DFT results

Compound	Symmetry	Case	Theory	Remark	Result
film of YNi on Ge(110)	-	-	r2SCAN with HSE06 band edges	this method failed its lab check	n-type Schottky barrier 0.54 eV; p-type Schottky barrier 0.12 eV
ZnCN$_2$ (zinc carbodiimide)	R$\bar{3}$m, No. 166	under biaxial strain of -0.8% in the (11$\bar{2}$0) plane	vdW-DF-cx	-	strain energy 1.283 meV/atom; mean in-plane normal stress in the tension-positive convention -2.401 GPa
CsKGe2F6	Pm	-	DFT-LDA	doubtful: it includes the strain energy of another functional's geometry	formation energy per atom -2.63 eV per atom
ZnGeAs$_2$(101)/CuAlSe$_2$(101) interface, fit 2	-	-	r2SCAN+rVV10	this method missed its lab check	ΔE$_v$ (ZnGeAs$_2$ relative to CuAlSe$_2$) 0.12 eV; ΔE$_c$ (ZnGeAs$_2$ relative to CuAlSe$_2$) -0.81 eV
Mg2 Ra1 S2 Te1	Immm, No. 71	constrained to the RaMg$_2$SeS$_2$ lattice	GGA-PBEsol	without LO-TO splitting	highest-frequency Γ mode without LO–TO splitting 343 1/cm
Cu1 In1 Ni8 Sn2	P3m1, No. 156	-	vdW-DF-cx	-	average DOS within approximately ±0.4 eV of the Fermi level 0.898 states/eV per atom
Cs2Ag	P21/m	(10-1) surface	r²SCAN	-	vacuum work function 1.79 eV
Au1 Pt6 Zn1	P4/mmm, No. 123	-	r²SCAN	metallic, and in good metals electrons carry most of the heat	B/G ratio 4.21; P-wave velocity V$_P$ 4.00 km/s; speed of sound (transverse waves) 1.70 km/s; average acoustic velocity 1.92 km/s; Debye temp. 231 K; minimum lattice contribution to the thermal conductivity 0.67 W/mK
Li14 N6 O3 P2	P$\bar{3}$, No. 147	electrons as charge carriers	r2SCAN with spin–orbit coupling	-	peak thermoelectric power factor per relaxation time at 300 K 13 ×10¹⁰ W/(m K² s); peak thermoelectric power factor per relaxation time at 600 K 36 ×10¹⁰ W/(m K² s); peak thermoelectric power factor per relaxation time at 900 K 53 ×10¹⁰ W/(m K² s)
Ca2SnN	Cmcm	-	r²SCAN	-	elastic constant C$_{11}$ 113 GPa; elastic constant C$_{12}$ 25.6 GPa; elastic constant C$_{13}$ 39.3 GPa; elastic constant C$_{22}$ 84.6 GPa; elastic constant C$_{23}$ 33.6 GPa; elastic constant C$_{33}$ 105 GPa
Y6Al2Sb	Immm	-	r²SCAN	-	N_4d(E$_F$) of Y in states/(eV·Y atom) 0.80; N_3p(E$_F$) of Al in states/(eV·Al atom) 0.27; N_5s(E$_F$) of Sb in states/(eV·Sb atom) 0.012; N_5p(E$_F$) of Sb in states/(eV·Sb atom) 0.13
Li3BiTe4	Cmmm	-	r2SCAN+SOC	-	average DOS within approximately ±0.2 eV of the Fermi level 0.214 states/eV per atom
Ca2Ir3As4	Fmmm	-	r²SCAN	-	average interband ε₂ between 800 and 2500 nm 11
film of V$_3$B$_2$ on 4H-SiC(000$\bar{1}$)	-	-	r²SCAN	-	interface energy per unit area 2.74 J/m2
Be1 P4 Si2 Zn1(001) surface	I$\bar{4}$, No. 82	terminated by a half layer of P over BeSi, from the bulk band edges	HSE	-	surface EA 4.40 eV
Ba1 F9 Pd3	C222$_1$, No. 20	-	r²SCAN	-	maximum integrated spin magnetization within an atomic sphere 1.22 Bohr magnetons; ΔE (lowest non-altermagnetic order minus lowest altermagnetic order) -13 meV per magnetic atom